Calculated properties

Task: estimate the r2SCAN meta-GGA result for orthorhombic Ga3LaSr (#63).
Answer: cell volume (Z = 4) 531.8 Å³

Task: estimate the r²SCAN+rVV10 result for monoclinic PbGeS3 (#4).
Answer: cell volume 249.1 Å³ and number of formula units Z 2